When Sc<sub>2</sub>IrCuGa<sub>4</sub> (space group Amm2) is calculated with r²SCAN, the C11 is 169 GPa, the C12 is 114 GPa, the C13 is 73.2 GPa, the C22 is 208 GPa, the C23 is 73.8 GPa and the C33 is 215 GPa.

When holes trapped by the film itself in a-O<sub>66.67</sub>Te<sub>33.33</sub> (mean over sites) is calculated with HSE (remark: this method missed its lab check; a learned potential made the glass), the vertical trap level above the valence band edge for q = +2 → +1 is 3.37 eV, the +2 → +1 charge transition level below the conduction band bottom, atoms fixed in the relaxed structure of charge state +2 is 0.57 eV, the vertical trap level above the valence band edge for q = +1 → 0 is 2.03 eV and the +1 → 0 charge transition level below the conduction band bottom, atoms fixed in the relaxed structure of charge state +1 is 1.89 eV.

We ran r2SCAN with HSE06 band edges on the Va<sub>Sc</sub> defect in Sc<sub>2</sub>TeO<sub>6</sub> (scandium tellurate) (space group P4<sub>2</sub>/mnm) (in the growth that favours it most) (remark: further charges may be stable) and found that its E<sub>form</sub> at the VBM (q = +3) is 5.30 eV, its E<sub>form</sub> at the VBM (q = +1) is 5.50 eV, its E<sub>form</sub> at the VBM (q = 0) is 6.62 eV, its E<sub>form</sub> at the VBM (q = -1) is 7.96 eV, its E<sub>form</sub> at the VBM (q = -2) is 8.64 eV and its E<sub>form</sub> at the VBM (q = -3) is 10.07 eV.

We ran r2SCAN+rVV10 on I-42d ZnGeAs2(100) on Fd-3m Si(100), fit 2 (remark: this method missed its lab check) and found that its valence-band offset (ZnGeAs<sub>2</sub> minus Si) is 0.33 eV and its conduction-band offset (ZnGeAs<sub>2</sub> minus Si) is 0.18 eV.

When Ca<sub>3</sub>La<sub>3</sub>Sn<sub>4</sub> (space group Amm2) is calculated with r²SCAN, the number of 5d electrons per lanthanum atom in filled states is 2.2, the E<sub>F</sub>-referenced center of mass of the occupied La 5d partial DOS is -1.46 eV, the number of 4f electrons per lanthanum atom in filled states is 0.1, the E<sub>F</sub>-referenced center of mass of the occupied La 4f partial DOS is -1.06 eV, the number of 5s electrons per tin atom in filled states is 1.5 and the E<sub>F</sub>-referenced center of mass of the occupied Sn 5s partial DOS is -7.09 eV.

When CaLuAlSi<sub>2</sub> (space group Pnma) is calculated with r²SCAN, the magnetic moment per atom is 0.00 μB/atom.

When KSrAsCl6 (space group P312) is calculated with r2SCAN+rVV10, the ΔH<sub>f</sub> is -1.81 eV/atom.

When Ni<sub>3</sub>O<sub>2</sub>(BO<sub>3</sub>) (space group P2/m) is calculated with r2SCAN+U, the incompressibility is 193 GPa.

We ran r²SCAN on HfBi (space group P213) and found that its plasma frequency is 3.98 eV, its rms Fermi velocity ⟨v_F²⟩^(1/2) is 5.91 ×10⁵ m/s and its ρ<sub>0</sub> × λ is 19.0 ×10⁻¹⁶ Ω m².

We ran HSE06 + spin-orbit coupling on mobile holes (h⁺) in Sr<sub>7</sub>H<sub>12</sub>Cl<sub>2</sub> (space group P-6) and found that its Seebeck coefficient α for a doping density of 1e+18/cm³ at 600 K is 784 μV/K, its Seebeck coefficient α for a doping density of 1e+19/cm³ at 600 K is 586 μV/K, its Seebeck coefficient α for a doping density of 1e+20/cm³ at 600 K is 387 μV/K and its Seebeck coefficient α for a doping density of 1e+21/cm³ at 600 K is 189 μV/K.

We ran r2SCAN+U on Ca2MnHfO6 (space group P21/c) and found that its ∂E<sub>g</sub>/∂p is 32.2 meV/GPa, its theoretical volume deformation potential of the band gap a<sub>V</sub> is -5.93 eV, its theoretical V(∂E<sub>g</sub>^dir/∂V) is -5.75 eV, its volume scaling exponent of the magnetic moment is 0.46 and its bulk modulus is 184 GPa.

We ran PET-MAD-S 1.6 (machine-learned potential) on ZrGa<sub>2</sub>Ge (space group P4/mmm) (remark: doubtful: it relaxed to a cell whose proportions differ from the given one's by over 8%) and found that its VRH shear modulus G is 23.87 GPa, its E<sub>VRH</sub> is 65.77 GPa, its single-crystal elastic constant C11 is 150.4 GPa, its single-crystal elastic constant C12 is 73.36 GPa, its single-crystal elastic constant C13 is 71.63 GPa and its single-crystal elastic constant C33 is 97.01 GPa.

When conduction electrons in SrCa<sub>3</sub>Si<sub>2</sub> (space group Pmc2<sub>1</sub>) is calculated with HSE06 + spin-orbit coupling, the maximum power factor divided by relaxation time at 300 K is 6.4 ×10¹⁰ W/(m K² s), the maximum power factor divided by relaxation time at 600 K is 22 ×10¹⁰ W/(m K² s) and the maximum power factor divided by relaxation time at 900 K is 40 ×10¹⁰ W/(m K² s).

We ran CHGNet 0.3.0+D3(BJ) (machine-learned potential) on Rb4HClBr2 (space group P2/m) (-2% uniaxial strain along [001]) and found that its lowest optical-branch frequency at the BZ center (negative for an imaginary mode) is 29.05 cm-1.

We ran rigid-ion Morse (force field) on ZrTi<sub>2</sub>O<sub>6</sub> (space group Cm) (at 2.5 GPa) (remark: doubtful) and found that its atomic volume is 11.6 A^3/atom.

We ran r2SCAN+rVV10 on BiOF(001) covered by hexagonal MoS<sub>2</sub>(0001) and found that its work of separation (WoS) is 0.386 J/m^2, its shortest interatomic distance across the interface is 3.10 angstrom and its interface dipole barrier is -0.0563 eV.

When interfacial F interstitial in C54-TiSi<sub>2</sub>(010) on Si(001) (1.35×10¹⁴ per cm²) is calculated with r²SCAN (remark: another sort of site lies lower; the contact is strongly strained; an idealized interface; this method failed its lab check), the relative energy of an interstitial in bulk silicon (main interface site as zero) is 1.57 eV, the energy of an interstitial at the interface relative to the main interface site is 0.00 eV, the energy difference between the Ti-substitutional interface site and the main interface site (former minus latter) is -0.54 eV, the energy required to move the impurity from the main interface site to a substitutional Si site in bulk C54-TiSi<sub>2</sub> is 2.17 eV and the relative energy of the interstitial in the interior of C54-TiSi<sub>2</sub> (main interface site = 0) is 2.14 eV.

We ran r²SCAN on Zr<sub>5</sub>In (space group Cmmm) (on the lattice of Ti5In) and found that its N(E) within ~0.2 eV of E<sub>F</sub> is 0.867 states/eV per atom.

We ran r2SCAN+rVV10 on the (001) surface of Ag2MgTiSe4 (space group I-4) (ending in half a plane of AgMg over 2 Se) and found that its surface energy γ̄ (mean of top and bottom surfaces) is 0.44 J/m^2, its energy of filled surface states above the top of the valence band is 0.42 eV and its average of the principal surface stresses (mean of both faces, tension positive) is -0.4 N/m.

When LiPdIn<sub>2</sub> (space group Fm-3m) is calculated with r²SCAN, the dν/dP of the highest-wavenumber mode is 6.8 cm-1/GPa, the Grüneisen parameter of the highest-frequency mode is 1.71, the minimum of −∂ln ω<sub>i</sub>/∂ln V over modes with ω<sub>i</sub> ≥ 50 cm-1 is 1.71 and the B is 79 GPa.

When TiNb<sub>2</sub>TaC<sub>4</sub> (space group P2/m) is calculated with r²SCAN, the minimum first-shell coordination distance d<sub>min</sub> of Nb is 2.230 angstrom and the longest Nb bond length in the first coordination shell is 2.245 angstrom.

When MoAl (space group Cmcm) is calculated with GGA-PBEsol (remark: without LO-TO splitting), the maximum zone-center phonon frequency (no LO-TO splitting) is 411 cm-1.

When Tl<sub>3</sub>BiSb<sub>2</sub>Te<sub>6</sub> (space group C2/m) is calculated with r2SCAN+rVV10, the number of 5s electrons per antimony atom in filled states is 1.9, the occupied Sb 5s band centre relative to the VBM is -8.96 eV, the number of 5p electrons per antimony atom in filled states is 2.7, the number of 5s electrons per tellurium atom in filled states is 1.8, the occupied Te 5s band centre relative to the VBM is -11.20 eV and the number of 5p electrons per tellurium atom in filled states is 4.3.

We ran r2SCAN+U on MoSiP<sub>3</sub>O<sub>11</sub> (space group R-3c) and found that its Mo c-axis RMS displacement at 298 K is 0.066 angstrom, its rms displacement of Mo perpendicular to c at 298 K is 0.072 angstrom, its Si c-axis RMS displacement at 298 K is 0.073 angstrom, its rms displacement of Si perpendicular to c at 298 K is 0.078 angstrom, its P c-axis RMS displacement at 298 K is 0.075 angstrom and its rms displacement of P perpendicular to c at 298 K is 0.078 angstrom.